Calculated properties

Q: What does PET-OMat-S (machine-learned potential) give for hexagonal Zr₃AuAl₃Si₂ (P-62m, #189)?
A: The volume of the unit cell is 157.8 Å³ and the number of formula units Z is 1.

Q: What does PBE give for cubic Cu₄I₃Cl (P-43m, #215)?
A: The volume of the unit cell is 210.2 Å³ and the number of formula units Z is 1.

Q: What does revPBE+D3 give for Sn3GeO8 (Pmmm)?
A: The volume of the unit cell is 145.8 Å³ and the number of formula units Z is 1.

Q: What does HSE06 give for orthorhombic Ti₄Si₃Pt (Cmmm, #65)?
A: The volume of the unit cell (16 atoms) is 230.7 Å³.

Task: estimate the PBEsol result for monoclinic FeCo₂Mn (C2/m, #12).
Answer: volume of the unit cell (8 atoms) 87.38 Å³

Q: What does PBE give for orthorhombic FeAsI (Pmn2₁, #31)?
A: The volume of the unit cell (Z = 2) is 122.3 Å³.

Task: estimate the r2SCAN result for tetragonal GdFe₂B₂ (I4/mmm, #139).
Answer: volume of the unit cell (Z = 2) 122.9 Å³

Q: What does r2SCAN give for trigonal Ti₂Ag₃C (P-3m1, #164)?
A: The volume of the unit cell (Z = 1) is 91.80 Å³ and the volume per atom is 15.30 Å³.

Task: estimate the r2SCAN result for BaPbHf2O6 (Imm2).
Answer: volume of the unit cell 286.3 Å³ and number of atoms in the cell 20

Q: What does r2SCAN give for rhombohedral Th₃GeO₄ (R-3m, #166)?
A: The volume of the unit cell (hexagonal axes) is 430.1 Å³, the number of atoms in the cell is 24 and the volume per atom is 17.92 Å³.

Task: estimate the PBEsol result for rhombohedral CsSnF₃ (cesium tin fluoride) (R3c, #161).
Answer: volume of the unit cell (hexagonal axes) 668.0 Å³, number of atoms in the cell 30 and volume per atom 22.27 Å³

Q: What does SevenNet-l3i5+D3(BJ) (machine-learned potential) give for rhombohedral lanthanum aluminate?
A: The volume of the unit cell (hexagonal axes, Z = 6) is 327.2 Å³.

Task: estimate the CAM-B3LYP result for trigonal Pb₃Sn₃S₄Se₂ (P3m1, #156) (remark: doubtful: it relaxed to a cell whose proportions differ from the given one's by over 8%).
Answer: volume of the unit cell 350.0 Å³, number of atoms in the cell 12 and volume per atom 29.17 Å³

Q: What does r2SCAN give for cubic Ca₃Zn₃Te₂O₁₂ (Ia-3d, #230)?
A: The volume of the unit cell (Z = 8) is 1989 Å³.

Q: What does r2SCAN give for trigonal NaLu₂AuO₄ (P-3m1, #164)?
A: The volume of the unit cell is 114.2 Å³, the number of formula units Z is 1 and the volume per atom is 14.28 Å³.

Q: What does r²SCAN+SOC give for body-centered tetragonal indium?
A: The volume of the unit cell is 52.67 Å³ and the number of atoms in the cell is 2.

Q: What does SevenNet-0 (machine-learned potential) give for orthorhombic NiIrGeSi (Pmm2, #25)?
A: The volume of the unit cell is 55.00 Å³, the number of atoms in the cell is 4 and the volume per atom is 13.75 Å³.

Q: What does PBEsol give for Na2K (P63/mmc)?
A: The volume of the unit cell is 560.2 Å³, the number of atoms in the cell is 12 and the volume per atom is 46.69 Å³.

Task: estimate the r2SCAN result for LaMn3AlN4 (P-1).
Answer: volume of the unit cell (18 atoms) 220.3 Å³

Q: What does r2SCAN give for monoclinic TaAlSeCl₄ (C2, #5)?
A: The volume of the unit cell (Z = 2) is 420.5 Å³.

Q: What does r²SCAN+rVV10 give for monoclinic Sn₆Te₅Se (C2/m, #12)?
A: The volume of the unit cell is 740.6 Å³ and the number of atoms in the cell is 24.

Task: estimate the r2SCAN result for cubic VNi₆Al (Fm-3m, #225).
Answer: volume of the unit cell (Z = 4) 347.8 Å³

Task: estimate the PBE+D3(BJ) result for monoclinic MoReS₂Se₂ (Cm, #8).
Answer: volume of the unit cell 217.8 Å³ and number of formula units Z 2

Task: estimate the PBEsol result for spinel SiGe₂N₄.
Answer: volume of the unit cell 526.1 Å³, number of formula units Z 8 and volume per atom 9.395 Å³

Task: estimate the r2SCAN result for tetragonal GdCr₂Si₂C (P4/mmm, #123).
Answer: volume of the unit cell (Z = 1) 84.24 Å³ and volume per atom 14.04 Å³

Task: estimate the r²SCAN+D3(BJ) result for Ti2CF2 (P-3m1).
Answer: volume of the unit cell (5 atoms) 55.21 Å³

Task: estimate the TM result for Ti2PdAu (Fm-3m).
Answer: volume of the unit cell (Z = 4) 259.0 Å³ and volume per atom 16.19 Å³

Q: What does PET-MAD-S 1.6 (machine-learned potential) give for orthorhombic In₃AlP₂N₂ (Imm2, #44)?
A: The volume of the unit cell is 609.1 Å³ and the number of formula units Z is 4.

Q: What does PET-OMAD-S+D3(BJ) (machine-learned potential) give for ScInSe3 (R3m)?
A: The volume of the unit cell (hexagonal axes) is 367.8 Å³ and the number of atoms in the cell is 15.

Task: estimate the PBEsol result for VW3MoC4N (Cm).
Answer: volume of the unit cell 199.2 Å³ and number of formula units Z 2

Task: estimate the PBEsol result for orthorhombic Ti₂SiGe₃ (Amm2, #38).
Answer: volume of the unit cell (12 atoms) 183.5 Å³

Task: estimate the r²SCAN+D3(BJ)-ATM result for SiGe5Sb8 (Cc).
Answer: volume of the unit cell 1719 Å³, number of formula units Z 4 and volume per atom 30.70 Å³